Calculated properties

Cd$_{4}$Pt$_{2}$InAl [P-6m2, hexagonal] by DFT-r2SCAN -> density ρ 10.49 g/cm^3, nearest-neighbor distance averaged over all atoms 2.734 Å, a 4.521 Å, unit-cell edge length c 8.780 Å, mean distance d$_{avg}$ of the 11 nearest atoms from the Cd site 2.988 Å
CoSi(100) [P2$_{1}$3] on a CaHCl(001) [P4/nmm] substrate by r2SCAN+rVV10 -> minimum interfacial distance 2.47 Å, interfacial dipole energy 0.934 eV